Simulation summary

GGA-PBE gives chalcopyrite AgAlS2 a total magnetic moment of 0.00 μB per formula unit.

r²SCAN predicts that Co2Pd3Ni2 in R3m, no. 160 (remark: another spin order may be lower) has a total magnetic moment of 6.40 μB per formula unit.